Q: What does r²SCAN give for Sc2Fe6Ge3 in P-62m?
A: The shear modulus G is 43.5 GPa, the Young's modulus of elasticity is 115 GPa, the ν is 0.33, the mass density is 6.49 g/cc, the bulk modulus of elasticity is 111 GPa and the A^U is 1.2.

Q: What does r²SCAN give for ordered Mn5Ge1.5Si1.5 in P-62m, no. 189?
A: The shear modulus G is 76 GPa and the Young's modulus of elasticity is 192 GPa.

Task: estimate the r²SCAN result for Rb2PdF6 in Fm-3m, no. 225.
Answer: shear modulus G 9.6 GPa, Young's modulus of elasticity 24.8 GPa, ν 0.29, mass density 4.18 g/cc, bulk modulus of elasticity 20.0 GPa and A^U 0.00

Task: estimate the r²SCAN result for SmZn in Pm-3m, no. 221.
Answer: shear modulus G 28.0 GPa, Young's modulus of elasticity 72.2 GPa, mass density 7.56 g/cc and bulk modulus of elasticity 56.6 GPa

Task: estimate the r2SCAN+rVV10 result for C24H20N6O2 in P-1, no. 2.
Answer: shear modulus G 7.1 GPa, Young's modulus of elasticity 18.6 GPa, ν 0.31, mass density 1.51 g/cc, bulk modulus of elasticity 14.9 GPa and A^U 5.6

Q: What does r2SCAN+rVV10 give for Ba2YAg3Bi4 in P-4m2, no. 115?
A: The shear modulus G is 16.9 GPa, the Young's modulus of elasticity is 45.1 GPa, the ν is 0.34, the mass density is 8.24 g/cc, the bulk modulus of elasticity is 45.9 GPa and the A^U is 0.14.

Q: What does r²SCAN give for BaPdZn in P-6m2, no. 187?
A: The shear modulus G is 18.8 GPa, the Young's modulus of elasticity is 49.8 GPa, the ν is 0.33, the mass density is 6.43 g/cc, the bulk modulus of elasticity is 46.5 GPa and the A^U is 0.26.

Task: estimate the r2SCAN+rVV10 result for Cu2In2SiS6 in Cc.
Answer: shear modulus G 29 GPa and Young's modulus of elasticity 73 GPa

Q: What does r2SCAN+U give for ZnFeSi2O6 in C2/c, no. 15?
A: The shear modulus G is 53.7 GPa, the Young's modulus of elasticity is 136 GPa, the ν is 0.26, the mass density is 4.01 g/cc, the bulk modulus of elasticity is 84.2 GPa and the A^U is 1.1.

Q: What does r²SCAN give for L12 Pd3Pb?
A: The shear modulus G is 50 GPa and the Young's modulus of elasticity is 134 GPa.

Q: What does r²SCAN give for Mg5Pd4Ga in P4/mmm, no. 123?
A: The shear modulus G is 28.2 GPa, the Young's modulus of elasticity is 76.5 GPa, the ν is 0.36, the mass density is 6.33 g/cc, the bulk modulus of elasticity is 90.0 GPa and the A^U is 8.8.

Q: What does r2SCAN+rVV10 give for C12H14CuN4O4 in P21, no. 4?
A: The shear modulus G is 5.4 GPa, the Young's modulus of elasticity is 14.5 GPa, the ν is 0.34, the mass density is 1.72 g/cc, the bulk modulus of elasticity is 10.7 GPa and the A^U is 4.0.

Q: What does r²SCAN give for pyrochlore Ca2Ir2O7?
A: The shear modulus G is 89 GPa.

Q: What does r2SCAN+U give for lanthanum ferroborate in R32, no. 155?
A: The shear modulus G is 54 GPa and the Young's modulus of elasticity is 147 GPa.

Task: estimate the r²SCAN result for Ni3Zn2Ge in P-3m1, no. 164.
Answer: shear modulus G 43.2 GPa, Young's modulus of elasticity 120 GPa, ν 0.38, mass density 8.95 g/cc, bulk modulus of elasticity 173 GPa and A^U 11

Q: What does r²SCAN give for MnPd2Zn in I4/mmm, no. 139?
A: The shear modulus G is 62.1 GPa, the Young's modulus of elasticity is 164 GPa, the ν is 0.32, the mass density is 9.64 g/cc, the bulk modulus of elasticity is 151 GPa and the A^U is 0.97.

Q: What does r²SCAN give for LuThO3F in R-3m, no. 166?
A: The shear modulus G is 81 GPa and the Young's modulus of elasticity is 211 GPa.

Task: estimate the r²SCAN result for IrCu in P4/nmm, no. 129.
Answer: shear modulus G 112 GPa, Young's modulus of elasticity 290 GPa, ν 0.30, mass density 16.4 g/cc, bulk modulus of elasticity 233 GPa and A^U 0.87

Q: What does r²SCAN give for YCuSn2 in P4/nmm, no. 129?
A: The shear modulus G is 37.6 GPa, the Young's modulus of elasticity is 95.8 GPa, the ν is 0.27, the mass density is 7.22 g/cc, the bulk modulus of elasticity is 69.0 GPa and the A^U is 0.26.

Task: estimate the r2SCAN+rVV10 result for Ca2IrGa in R3m, no. 160.
Answer: shear modulus G 10.9 GPa, Young's modulus of elasticity 29.6 GPa, ν 0.36, mass density 5.06 g/cc, bulk modulus of elasticity 24.8 GPa and A^U 2.6

Task: estimate the r2SCAN+rVV10 result for NaCl-type lutetium monobismuthide.
Answer: shear modulus G 41.3 GPa, Young's modulus of elasticity 102 GPa, ν 0.23, mass density 10.9 g/cc, bulk modulus of elasticity 63.4 GPa and A^U 0.94

Task: estimate the r²SCAN result for Nb2Rh2InSb in I-42d.
Answer: shear modulus G 67.4 GPa, Young's modulus of elasticity 178 GPa, ν 0.32, mass density 8.91 g/cc, bulk modulus of elasticity 167 GPa and A^U 0.01

Task: estimate the r²SCAN result for SmAgPb in P63mc, no. 186.
Answer: shear modulus G 38.7 GPa, Young's modulus of elasticity 98.0 GPa, ν 0.26, mass density 10.1 g/cc, bulk modulus of elasticity 68.3 GPa and A^U 0.20

Task: estimate the r2SCAN+rVV10 result for YRu2CP in Cmcm.
Answer: shear modulus G 89 GPa and Young's modulus of elasticity 234 GPa

Q: What does r²SCAN give for Co2Ge3S8 in P-4, no. 81?
A: The shear modulus G is 23 GPa and the Young's modulus of elasticity is 58 GPa.

Task: estimate the r²SCAN result for La3AgGeS7 in P63, no. 173.
Answer: shear modulus G 33.3 GPa, Young's modulus of elasticity 85.3 GPa, ν 0.28, mass density 4.86 g/cc, bulk modulus of elasticity 64.9 GPa and A^U 0.04
Experiment gives it a density of 4.966 g/cm³ (hexagonal, calculated from X-ray cell).

Q: What does r2SCAN+rVV10 give for Nb3Te4S2 in C2/m, no. 12?
A: The shear modulus G is 25 GPa and the Young's modulus of elasticity is 62 GPa.

Q: What does r²SCAN give for MgZr3O in Cmcm?
A: The shear modulus G is 67.7 GPa, the Young's modulus of elasticity is 168 GPa, the ν is 0.24, the mass density is 5.63 g/cc, the bulk modulus of elasticity is 107 GPa and the A^U is 0.12.

Task: estimate the r2SCAN+U+rVV10 result for vanadia in P21/m, no. 11.
Answer: shear modulus G 24 GPa and Young's modulus of elasticity 61 GPa

Task: estimate the r²SCAN result for NaSrAsO4 in P61, no. 169.
Answer: shear modulus G 29 GPa and Young's modulus of elasticity 74 GPa

Task: estimate the r²SCAN result for Y5Ir2Sb in I4/mcm, no. 140.
Answer: shear modulus G 24.5 GPa, Young's modulus of elasticity 65.7 GPa, ν 0.34, mass density 7.78 g/cc, bulk modulus of elasticity 67.4 GPa and A^U 0.46

Task: estimate the r²SCAN result for Hf2RuGa3 in P63/mmc.
Answer: shear modulus G 90.9 GPa, Young's modulus of elasticity 229 GPa, ν 0.26, mass density 11.3 g/cc, bulk modulus of elasticity 160 GPa and A^U 0.22